Computed values

BaScSiF in P4/nmm by LDA => cell volume V (Z = 2) 187.3 Å³
half-Heusler LiInGe by SCAN => volume of the unit cell 249.8 Å³, number of formula units Z 4
Ta2AuAl in I4/mmm by PET-MAD-S 1.6 (machine-learned potential) => volume of the conventional unit cell 133.0 Å³, number of atoms in the cell 8
Ti$_{3}$PtS$_{4}$Se$_{2}$Te$_{2}$ in P1 by r2SCAN+D3(BJ) => conventional cell volume 262.9 Å³, number of formula units Z 1, volume per atom 21.91 Å³
GeSi2O6 in C2 by MACE-MPA-0 (machine-learned potential) => cell volume V 244.8 Å³, number of formula units Z 2
ZnTe in F-43m by PBEsol => cell volume 221.9 Å³, number of formula units Z 4
Au$_{6}$As$_{2}$O$_{6}$SeS in R3 by HSE06 => conventional cell volume (hexagonal axes, Z = 3) 949.1 Å³
CsPdAuCl$_{6}$ in F-43m by r2SCAN+rVV10 => unit-cell volume (36 atoms) 960.8 Å³
Cd2SeS in P3m1 by HSE06 => unit cell volume 108.8 Å³, number of formula units Z 1
GeSn4C in Cm by PET-OMAD-S (machine-learned potential) => volume of the conventional unit cell (12 atoms) 302.7 Å³, volume per atom 25.23 Å³
LiEu$_{4}$MgN$_{2}$ in R-3m by r2SCAN => cell volume V (hexagonal axes, 24 atoms) 599.5 Å³
YFeCoB$_{2}$ in I-4m2 by r2SCAN => cell volume 120.0 Å³, number of atoms in the cell 10
CoNi$_{2}$Al in P4/mmm by MS-B86bl => conventional cell volume (4 atoms) 45.10 Å³
Sc6Ni16Ge7 in Fm-3m by r2SCAN => volume of the unit cell (116 atoms) 1542 Å³, volume per atom 13.29 Å³
LuCdCCl in P-3m1 by r2SCAN+D4 => volume of the unit cell (8 atoms) 150.5 Å³
K$_{2}$MgAuAs in P6$_{3}$/mmc by r2SCAN => cell volume 318.5 Å³, number of formula units Z 2, volume per atom 31.85 Å³
Ga6Al2TeSe7 in P3m1 by PBE+D3(BJ) => volume of the conventional unit cell 403.7 Å³, number of formula units Z 1
SrCuScS3 in Cmcm by r2SCAN => cell volume (24 atoms) 481.2 Å³
MgSnSe$_{2}$ in R-3m by PET-OMAD-S (machine-learned potential) => conventional cell volume (hexagonal axes, 12 atoms) 282.0 Å³, volume per atom 23.50 Å³
silver metaborate in C2/c by PBEsol => unit cell volume 193.2 Å³, number of formula units Z 4
molybdenum triselenide in Imma by r2SCAN => unit cell volume (Z = 4) 367.1 Å³
Sc$_{2}$O$_{2}$IBr in C2/m by r2SCAN+D3(BJ) => volume of the conventional unit cell 507.9 Å³, number of formula units Z 4, volume per atom 21.16 Å³
Zr4HfSe10 in Immm by PBEsol => cell volume V (30 atoms) 687.1 Å³
titanium dioxide-B by AM05 => conventional cell volume 285.6 Å³, number of atoms in the cell 24, volume per atom 11.90 Å³
ScAl$_{2}$ in P6/mmm by LDA => cell volume (Z = 1) 52.27 Å³, volume per atom 17.42 Å³
MoNbSe$_{4}$ in Cmmm by SevenNet-l3i5 (machine-learned potential) => volume of the unit cell 276.6 Å³, number of atoms in the cell 12
Ti$_{3}$MoW$_{2}$Se$_{12}$ in P-62m by r2SCAN+rVV10 => conventional cell volume (18 atoms) 385.6 Å³
Ti$_{2}$VW in Fm-3m by r2SCAN => unit-cell volume (16 atoms) 254.6 Å³, volume per atom 15.92 Å³
Hf2O in P-3m1 by r2SCAN => unit cell volume 45.90 Å³, number of atoms in the cell 3, volume per atom 15.30 Å³
MgTe in Fm-3m by HSE06 => cell volume (8 atoms) 209.0 Å³
Ca$_{2}$GaSi in Amm2 by PET-OMAD-S (machine-learned potential) => unit cell volume 193.8 Å³, number of atoms in the cell 8
SiTe2 in I-42d by SCAN+rVV10 => conventional cell volume 400.0 Å³, number of formula units Z 4, volume per atom 33.34 Å³